Calculated properties

chalcopyrite CdGeP$_2$, holes in the valence band by PBEsol on HSE06 bands with spin–orbit coupling => DOS effective mass including valley degeneracy at room temperature 0.35 m_0, 300 K effective density of states of the band 0.51 ×10¹⁹ per cm³, modeled Seebeck coefficient at a carrier concentration of 1 × 10¹⁸ cm⁻³ and 300 K 320 μV/K, calculated maximum power factor S²σ at room temperature 15 μW/(cm K²), high-frequency relative permittivity 10.2, static dielectric constant 12.6